First-principles data

- NaAu2 (space group Fd-3m): r2SCAN ħω_p (r²SCAN) 5.81 eV, r2SCAN electron-phonon resistivity at 77 K in the Ziman approximation 2.44 uOhm cm, r2SCAN phonon-limited TCR at 300 K 0.34 % per K, Drude relaxation time at 300 K (r2SCAN) 13.3 fs, r2SCAN electrical resistivity anisotropy ratio (max/min) 1, r2SCAN electron-phonon resistivity at 300 K in the lowest-resistivity direction 10.88 uOhm cm
- InPPd5 (space group P4/mmm, no. 123): r2SCAN ħω_p (r²SCAN) 3.42 eV, ρ(300 K) for 8 nm × 8 nm wire from r2SCAN 34.6 uOhm cm, r2SCAN electron-phonon resistivity at 77 K in the Ziman approximation 2.14 uOhm cm, r2SCAN phonon-limited TCR at 300 K 0.36 % per K, Drude relaxation time at 300 K (r2SCAN) 33.2 fs, r2SCAN electrical resistivity anisotropy ratio (max/min) 1.59
- BaPd2P2 (space group P4/mmm): r2SCAN ħω_p (r²SCAN) 4.47 eV, ρ(300 K) for 8 nm × 8 nm wire from r2SCAN 27.9 uOhm cm, r2SCAN electron-phonon resistivity at 77 K in the Ziman approximation 2.81 uOhm cm, r2SCAN phonon-limited TCR at 300 K 0.37 % per K, Drude relaxation time at 300 K (r2SCAN) 14.0 fs, r2SCAN electrical resistivity anisotropy ratio (max/min) 2.58
- CsP2Ru2 (space group I4/mmm, no. 139): r2SCAN ħω_p (r²SCAN) 3.15 eV, ρ(300 K) for 8 nm × 8 nm wire from r2SCAN 29.0 uOhm cm, r2SCAN electron-phonon resistivity at 77 K in the Ziman approximation 2.44 uOhm cm, r2SCAN phonon-limited TCR at 300 K 0.40 % per K, Drude scattering time τ at 300 K 21.8 fs, r2SCAN electrical resistivity anisotropy ratio (max/min) 12.91